First-principles data

We ran DFT (LDA) on Ga2AlN3 (space group P3m1) and found that its cell volume (6 atoms) is 64.97 Å³. When Ti3Hf2C2N3 (space group I4/mmm) is calculated with DFT (LDA), the unit cell volume is 207.6 Å³ and the number of atoms in the cell is 20. We ran DFT (LDA) on Ba<sub>2</sub>BO<sub>3</sub>Br (space group No. 150) and found that its unit cell volume is 160.0 Å³ and its number of formula units Z is 1. When Ti<sub>2</sub>Nb<sub>2</sub>CN<sub>3</sub> (space group No. 123) is calculated with DFT-PBEsol, the cell volume (Z = 1) is 80.70 Å³. We ran PBE+D3(BJ) on W3MoS8 (space group Pmm2) and found that its unit cell volume is 208.6 Å³ and its number of formula units Z is 1. When the magnesium zinc phosphide Mg<sub>2</sub>ZnP<sub>2</sub> (space group No. 156) is calculated with DFT (r2SCAN), the volume of the conventional unit cell is 91.09 Å³ and the number of atoms in the cell is 5. We ran DFT (r2SCAN) on the Pd-Au-In compound PdAuIn (space group No. 107) and found that its unit cell volume (Z = 2) is 105.8 Å³. We ran SevenNet-0 (machine-learned potential) on the Mg-Co-Sn compound Mg<sub>2</sub>CoSn (space group No. 194) and found that its volume of the unit cell (Z = 2) is 145.4 Å³. We ran SCAN on K3Cu3Th2S7 (space group Cmcm) and found that its volume of the conventional unit cell is 1405 Å³ and its number of atoms in the cell is 60. When TbCuGe (space group P63mc) is calculated with DFT-PBEsol, the conventional cell volume is 110.6 Å³ and the number of formula units Z is 2. We ran r²SCAN+rVV10 on the lanthanum cobalt sulfide La<sub>2</sub>Co<sub>2</sub>S<sub>5</sub> (space group No. 62) and found that its unit cell volume (36 atoms) is 764.6 Å³ and its volume per atom is 21.24 Å³. When the lanthanum yttrium nitride LaY<sub>4</sub>N<sub>5</sub> (space group No. 12) is calculated with DFT (r2SCAN), the conventional cell volume is 925.8 Å³, the number of atoms in the cell is 60 and the volume per atom is 15.43 Å³. We ran r²SCAN+rVV10 on C6H6CoNO3P (space group P-1, triclinic) and found that its volume of the conventional unit cell (36 atoms) is 352.1 Å³. We ran DFT (r2SCAN) on the strontium cadmium oxide SrCd<sub>2</sub>O<sub>3</sub> (space group No. 160) and found that its conventional cell volume (hexagonal axes, Z = 3) is 279.4 Å³. When the calcium magnesium zinc oxide CaMg<sub>6</sub>ZnO<sub>8</sub> (space group No. 123) is calculated with DFT (r2SCAN), the unit cell volume is 160.6 Å³ and the number of formula units Z is 1. We ran SevenNet-l3i5 (machine-learned potential) on MgSb<sub>2</sub>O<sub>6</sub> (space group No. 12) and found that its volume of the unit cell is 231.9 Å³ and its number of formula units Z is 2.